Computed values

trigonal Y$_3$IrAg$_2$ in P$\bar{3}$m1
functional: DFT-r2SCAN
unit cell volume (Z = 1): 133.4 Å³

orthorhombic ordered Hf$_{0.5}$Zr$_{1.5}$N in Amm2
functional: SevenNet-l3i5 (machine-learned potential)
volume of the unit cell (12 atoms): 194.1 Å³

cubic Cd$_4$As$_2$Br$_3$ in Pa$\bar{3}$
functional: optB86b-vdW
volume of the conventional unit cell (Z = 8): 2040 Å³

TaNb2Ru9 in P-3m1
functional: MACE-MPA-0 (machine-learned potential)
unit cell volume: 180.8 Å³
number of formula units Z: 1

Sr2ZnO2Br2 in I4/mmm
functional: HSEsol
unit cell volume (Z = 2): 272.0 Å³

cubic Y$_6$Pd$_{13}$Ga$_4$ in Im$\bar{3}$m
functional: DFT-r2SCAN
unit cell volume: 851.0 Å³
number of atoms in the cell: 46

HfSc2Cu in P4/mmm
functional: BEEF-vdW
cell volume (Z = 1): 81.11 Å³

PdNiGe2 in Pmn21
functional: PET-OMAD-S (machine-learned potential)
unit-cell volume (Z = 2): 116.5 Å³

tetragonal Ba$_2$AgCu in P4/mmm
functional: DFT-r2SCAN
unit-cell volume: 128.1 Å³
number of formula units Z: 1

SnSiGeN4 in Pm
functional: r²SCAN+SOC
unit cell volume (14 atoms): 180.5 Å³

CaSnF6 in R-3
functional: DFT-r2SCAN
cell volume V (hexagonal axes): 408.5 Å³
number of formula units Z: 3

trigonal SnSi$_5$Ge$_6$ in P3m1
functional: GFN1-xTB (tight binding)
volume of the conventional unit cell (Z = 1): 285.7 Å³
volume per atom: 23.81 Å³

Al3AsP2 in I-4m2
functional: DFT-HSE06
cell volume (12 atoms): 255.6 Å³

trigonal ordered Ta$_{0.75}$Nb$_{0.25}$Te$_2$ in P$\bar{3}$m1
functional: r²SCAN+D4
unit cell volume (12 atoms): 332.9 Å³

β-cristobalite-type germanium(IV) oxide in I$\bar{4}$2d
functional: DFT-HSE06
remark: doubtful: two programs disagree under PBEsol
cell volume: 199.0 Å³
number of formula units Z: 4
volume per atom: 16.58 Å³

orthorhombic SrPbZr$_2$O$_6$ in Pmm2
functional: DFT-PBEsol
volume of the unit cell (10 atoms): 142.8 Å³